Simulation summary

Task: estimate the r2SCAN meta-GGA result for monoclinic O10Sr4V3 in #12 (remark: another spin order may be lower).
Answer: magnetic moment per formula unit 2.99 μB

Q: What does TASK give for cubic Ag3CrSe4 in #215?
A: The total spin moment is 1.07 μB per formula unit.

Task: estimate the DFT (PBE) result for tetragonal Br5CoCs3 in #140.
Answer: total spin moment per formula unit 3.00 μB

Q: What does PBE+U give for monoclinic Fe5O8Tl in #12 (remark: another spin order may be lower)?
A: The total magnetic moment is 7.0 μB/formula unit.

Q: What does r²SCAN+rVV10 give for orthorhombic Ga2Ge6Sc3TeZr6 in #62?
A: The net magnetic moment is 0.00 μB/formula unit.

Task: estimate the r2SCAN meta-GGA result for triclinic Al2As6K2LiNa9 in #1.
Answer: magnetic moment per formula unit 0.00 μB

Task: estimate the r2SCAN meta-GGA result for triclinic Mo6S6Se2Th in #2.
Answer: total magnetic moment 0.00 μB per formula unit

Q: What does r2SCAN meta-GGA give for CoNiPd2 in P2/m?
A: The net moment is 3.3 μB/formula unit.

Task: estimate the r2SCAN meta-GGA result for Cs2ScInF6 in Fm-3m.
Answer: net moment 0.00 μB per formula unit

Q: What does DFT (PBEsol) give for CoPd3 in I4/mmm?
A: The net moment per formula unit is 2.95 μB.

Q: What does HSE06+D3 give for Cd2TiS4 in I-42m?
A: The total spin moment is 0.00 μB/formula unit.

Q: What does r2SCAN meta-GGA give for hexagonal C3TiV2 in #194?
A: The net moment is 0.00 μB per formula unit.